Calculated properties

ScIrSi3 (I4mm) by PET-OMat-S (machine-learned potential) -> unit cell volume (Z = 2) 164.5 Å³
2H-indium monoarsenide by r2SCAN+D3(BJ) -> volume of the unit cell (4 atoms) 111.8 Å³
barium manganese arsenide (BaMn2As2) (I4/mmm) by DFT (r2SCAN) -> volume of the conventional unit cell 233.7 Å³, number of formula units Z 2
Tl6Si2O7 (P-3) by DFT (r2SCAN) -> cell volume V 650.4 Å³, number of atoms in the cell 30, volume per atom 21.68 Å³
anti-CdCl2-type yttrium hypocarbide by optB86b-vdW -> unit cell volume (hexagonal axes, Z = 3) 202.4 Å³, volume per atom 22.49 Å³
Ta6SnSb (Pm-3) by PET-OMAD-S (machine-learned potential) -> unit-cell volume (Z = 1) 144.4 Å³
Ti2S3Se (Cm) by PBE+D3(BJ) -> cell volume V 225.5 Å³, number of atoms in the cell 12
SmBiV2W2O12 (P21) by r2SCAN+U -> unit cell volume (36 atoms) 440.3 Å³, volume per atom 12.23 Å³